{"formula": "Ge₄TeSSe₆", "sg": "P3m1", "xc": "MVS", "DOS within ~0.4 eV of E_F [states/eV per atom]": 0.268}
{"formula": "In0.75Mo0.25P", "sg": "F-43m", "case": "random alloy", "xc": "r²SCAN+rVV10", "ΔE_f [eV/atom]": -0.1}
{"formula": "ScCu2Zn", "sg": "Fm-3m", "xc": "hybrid DFT (HSE06)", "ΔE_f [eV/atom]": -0.3}
{"formula": "Al0.625Ga0.375N/AlN on AlN(10−10)", "xc": "HSE06 + spin-orbit coupling", "remark": "this method failed a lab check: barrier for holes", "valence band offset ΔE_v (positive if lower in the second layer) [eV]": 0.378}